Ti3TaW4 [Cmm2] | PET-OMAD-S (machine-learned potential) | cell volume (16 atoms): 255.0 Å³
NbHf$_{2}$Sr$_{3}$O$_{9}$ [No. 123] | MACE-MPA-0 (machine-learned potential) | cell volume: 210.1 Å³ | number of atoms in the cell: 15 | volume per atom: 14.00 Å³
orthorhombic perovskite silver metaniobate [No. 57] | DFT-r2SCAN | cell volume: 489.6 Å³ | number of formula units Z: 8
Pd$_{2}$RuV [No. 123] | DFT-r2SCAN | cell volume (Z = 2): 112.6 Å³
Al$_{2}$AgSc [No. 62] | DFT-r2SCAN | cell volume (16 atoms): 286.9 Å³
Fe$_{2}$Pt [No. 225] | SCAN | cell volume (Z = 4): 195.3 Å³
VTaSi [No. 129] | DFT-r2SCAN | cell volume: 87.21 Å³ | number of atoms in the cell: 6
SnPtPd$_{2}$ [No. 123] | vdW-DF2 | cell volume (Z = 1): 75.02 Å³ | volume per atom: 18.76 Å³
Pd7In [I4/mmm] | GFN1-xTB (tight binding) | cell volume (16 atoms): 254.2 Å³
SnPb$_{2}$BaTe$_{4}$ [No. 123] | DFT-PBEsol | cell volume (8 atoms): 281.7 Å³
AlIn$_{2}$N$_{2}$As [No. 8] | DFT-r2SCAN | cell volume (Z = 4): 420.8 Å³
Pt$_{2}$NbZn [No. 123] | DFT (LDA) | cell volume (4 atoms): 58.33 Å³
AgLiRb$_{4}$O$_{4}$ [No. 12] | DFT-HSE06 | cell volume: 359.8 Å³ | number of atoms in the cell: 20
rock-salt ytterbium(II) telluride | DFT-PBE | cell volume (8 atoms): 249.0 Å³ | volume per atom: 31.12 Å³
AlSbB$_{2}$O$_{6}$ [No. 5] | rev-vdW-DF2 | cell volume (20 atoms): 259.8 Å³
HfTa3Nb4 [Cmmm] | MACE-MPA-0 (machine-learned potential) | cell volume: 300.8 Å³ | number of atoms in the cell: 16
Ge$_{3}$HfF$_{10}$ [No. 47] | DFT-PBE | cell volume: 174.7 Å³ | number of atoms in the cell: 14
PdIn2 [R-3m] | DFT-PBEsol | cell volume (hexagonal axes): 182.1 Å³ | number of atoms in the cell: 9
BaAgSn6 [P4/mmm] | PET-MAD-S 1.6 (machine-learned potential) | cell volume (Z = 1): 242.3 Å³
In$_{2}$Cu$_{2}$AgNi [No. 156] | DFT-PBEsol | cell volume: 90.36 Å³ | number of formula units Z: 1
CsPO$_{3}$ (caesium metaphosphate) [No. 114] | DFT-r2SCAN | cell volume (Z = 8): 744.0 Å³
BiAgOTe [No. 129] | SevenNet-l3i5 (machine-learned potential) | cell volume (8 atoms): 174.3 Å³
Co [Im-3m] | SevenNet-0 (machine-learned potential) | cell volume (2 atoms): 21.83 Å³ | volume per atom: 10.92 Å³
LuBr$_{2}$ [No. 225] | DFT-PBEsol | cell volume: 311.5 Å³ | number of formula units Z: 4